First-principles data

Formula & Symmetry & Case & Method & Remark & Result & expt. \\
\hline
BaNiNpSe3 & Cmcm & - & r²SCAN+rVV10 & - & states at Fermi level with spin-orbit coupling 0.44 per eV per atom & - \\
HgCd$_4$SeTe$_4$ & I$\bar{4}$ & ε = +2.4% along [110], all other strain components zero & DFT-PBEsol & - & lowest optical phonon at the zone centre (negative if imaginary) 33.15 cm⁻¹ & - \\
SnPaCl$_6$ & R$\bar{3}$ & - & DFT-HSE06 & - & calculated band gap 3.1 eV & - \\
Ba2ZnS3 & Pnma & (013) surface & DFT-r2SCAN & - & surface energy 0.4 J/m² & - \\
low clinoenstatite MgSiO$_3$ & - & (010) facet, top layer half a layer of O, then MgO, from the bulk band edges & DFT-HSE06 & - & surface electron affinity 1.8 eV & - \\
ScIn4AlN6 & P3m1 & Zn substituting for In (site 3 of 4), 1 in 16 & DFT-HSE06 & - & calculated widest gap near the Fermi level 1.447 eV; calculated gap between filled and empty levels 0.000 eV & - \\
Cd2P3Cl & C2/c & - & DFT-r2SCAN & - & mean longitudinal polar phonon 18 meV & - \\
VYB$_4$ & Pbam & - & DFT-PBEsol & - & resistivity at 300 K (a) 62 μΩ cm; resistivity at 300 K (b) 46 μΩ cm; resistivity at 300 K (c) 28 μΩ cm & - \\
Sr$_3$Ba$_3$As$_4$P$_2$ & P$\bar{6}$2m & - & r²SCAN + SOC & The undoped crystal's own electrons and holes change the coefficient by 10 μV/K or more up to 10¹⁸ per cm³ at 600 K and up to 10¹⁹ at 900 K, and the second set's often at heavier doping and lower temperature too. Those values, of which some even have their sign reversed, hang on the gap, and on giving electrons and holes the same relaxation time. r2SCAN usually makes a gap too narrow. HSE06 gives these bands a gap of 0.87 eV & undoped conductivity over relaxation time (a, 300 K) 1.5e-05 ×10¹⁸ per Ω m s; undoped conductivity over relaxation time (a, 600 K) 0.0084 ×10¹⁸ per Ω m s; undoped conductivity over relaxation time (a, 900 K) 0.085 ×10¹⁸ per Ω m s; undoped conductivity over relaxation time (c, 300 K) 8.5e-05 ×10¹⁸ per Ω m s; undoped conductivity over relaxation time (c, 600 K) 0.054 ×10¹⁸ per Ω m s; undoped conductivity over relaxation time (c, 900 K) 0.66 ×10¹⁸ per Ω m s & - \\
Ga$_5$Zn$_3$Ba$_4$ & P$\bar{6}$m2 & - & DFT-r2SCAN & metallic, and in good metals electrons carry most of the heat & bulk over shear modulus 1.97; longitudinal sound speed 3.49 km/s; transverse sound speed 1.92 km/s; mean sound speed 2.14 km/s; Debye temperature 208 K; minimum lattice thermal conductivity 0.44 W/(m K) & - \\
Co$_2$YP$_2$ & I4/mmm & -2.4% biaxial (100) strain at constant perpendicular cell length & PBEsol+DMFT & - & largest lasting moment of a d shell in the paramagnet 0.337 μB; largest instantaneous moment of a d shell 1.367 μB; mass enhancement of the quasiparticles 1.607 & - \\
orpiment (As$_2$S$_3$) & P2$_1$/c & at T = 600 K & r²SCAN+rVV10 & - & lattice thermal conductivity 1.7 W/(m K); isotopically pure lattice thermal conductivity 1.7 W/(m K); lattice thermal conductivity in 100 nm grains 1.4 W/(m K); lattice thermal diffusivity 0.97 mm²/s; isochoric heat capacity 1.71 MJ/(m³ K); heat capacity weighted anharmonic linewidth percent of frequency 2.8 & - \\
V$_3$Ta$_2$B$_6$ & Cmmm & - & DFT-r2SCAN & - & energy of formation -0.8 eV per atom & - \\
TaO$_2$ & I4$_1$/a & electrons in the conduction band & r²SCAN + SOC & The undoped crystal's own electrons and holes change the coefficient by 10 μV/K or more up to 10¹⁹ per cm³ at 600 K and up to 10²⁰ at 900 K, and the second set's often at heavier doping and lower temperature too. Those values hang on the gap, and on giving electrons and holes the same relaxation time. r2SCAN usually makes a gap too narrow. HSE06 gives these bands a gap of 1.07 eV & Seebeck coefficient at 900 K (doping 1e+18 per cm³) -242 μV/K; Seebeck coefficient at 900 K (doping 1e+19 per cm³) -254 μV/K; Seebeck coefficient at 900 K (doping 1e+20 per cm³) -265 μV/K; Seebeck coefficient at 900 K (doping 1e+21 per cm³) -133 μV/K & - \\
monoclinic ZrO$_2$ & P2$_1$/c & complex formed by zirconium-site yttrium and the hydrogen interstitial & DFT-HSE06 & - & transition level above valence band (+1/0) 0.35 eV; transition level below conduction band (+1/0) 4.86 eV; transition level above valence band (0/-2) 4.22 eV; transition level below conduction band (0/-2) 0.99 eV & - \\
NiZnF$_4$ & C2/c & - & DFT-HSE06 & - & calculated least direct gap 5.82 eV & - \\
TiHfO$_4$ & P$\bar{1}$ & titanium self-interstitial & r²SCAN with HSE06 band edges & further charges may be stable & transition level above valence band (+1/0) 4.27 eV; transition level below conduction band (+1/0) 0.64 eV & - \\
RbAuI$_4$O$_{12}$ & C2 & - & DFT-r2SCAN & - & electronic permittivity 3.93; ionic permittivity 4.48; refractive index 1.98; birefringence 0.304; reflectance below the gap 0.109; electronic polarisability 35.5 Å³ per formula unit & - \\
HfPbTl$_2$Cl$_8$ & P2/m & - & r²SCAN+rVV10 & - & energy of formation -1.6 eV per atom & - \\
beta-USi2 & P6/mmm & - & DFT-r2SCAN & - & largest atomic moment 2.14 μB; magnetisation 0.00 T; size of the spin polarisation at Fermi level 0.00 %; lead of parallel spins over the best other order -59 meV per magnetic atom & - \\
NiYSrTe$_3$ & C2/m & - & r²SCAN+rVV10 & - & field gradient Vzz (Sr) -2.37 ×10²¹ V/m²; field gradient's asymmetry (Sr) 0.63; quadrupole coupling size (Sr) 17.5 MHz; highest NQR line (Sr) 2.82 MHz; field gradient Vzz (Ni) 11.2 ×10²¹ V/m²; field gradient's asymmetry (Ni) 0.22 & - \\
AgInSe$_2$(101)/TlCl(110) heterojunction & - & - & r²SCAN+rVV10 with HSE06 band edges & - & valence offset (film less substrate) 0.992 eV & - \\
CdCaGe$_2$As$_4$ & I$\bar{4}$ & - & DFT-r2SCAN & - & volume 26 Å³ per atom & - \\
In$_2$Na$_2$SiS$_6$ & Cc & r2SCAN-optimized structure & G₀W₀@r²SCAN & - & calculated least direct gap 4.17 eV & band gap = 3.27 eV (monoclinic) \\
Hf5Si3N & P63/mcm & (0001) surface, ending in Hf3Si3 over Hf2N & DFT-r2SCAN & - & work function 4.2 eV & - \\
Zr$_5$HfN$_5$ & C2/m & - & DFT-r2SCAN & - & states at the Fermi level 0.40 per eV per atom & - \\
In$_9$Ni$_4$Nd$_{11}$ & Cmmm & - & DFT-r2SCAN & - & mean Bader basin volume (Nd) 22.6 Å³; mean Bader basin volume (Ni) 21.1 Å³; mean Bader basin volume (In) 31.6 Å³ & - \\
CaBaN$_{12}$ & Pm & - & DFT-PBEsol & - & volume 14 Å³ per atom & - \\
vysotskite (PdS) & P4$_2$/m & - & RPBE & - & lattice constant a 6.577 Å; lattice constant c 6.724 Å & a = 6.443, c = 6.623 Å (tetragonal) \\
Mg3Zn16AlO(OH)20F19 & P1 & (110) surface & DFT-r2SCAN & perhaps lowered by a distortion & surface energy 0.7 J/m² & - \\
Rb2PdC2 & P-3m1 & - & r²SCAN + SOC & - & undoped Seebeck coefficient with scattering by density of states (900 K) -695 μV/K & - \\
AlPd$_4$Si & Pnma & - & DFT-r2SCAN & - & width of hyperbolic range 0.00 eV; mean interband ε2 from 800 to 2500 nm 27 & - \\